DFT results

* SrAg10Zn2 (space group Fmmm, No. 69): DFT-r2SCAN cell volume 968.2 Å³, number of atoms in the cell 52, volume per atom 18.62 Å³
* Hf2ReRh (space group Fm-3m, No. 225): DFT-r2SCAN unit cell volume (16 atoms) 275.5 Å³
* luzonite-type InGa3P4 (space group P-43m): r2SCAN+rVV10 cell volume V 171.0 Å³, number of atoms in the cell 8
* AlSBr (space group Pca21, No. 29): r2SCAN+rVV10 unit cell volume 315.7 Å³, number of atoms in the cell 12, volume per atom 26.31 Å³